* KO4Cl (space group No. 216): PBE cell volume V 444.4 Å³, number of formula units Z 4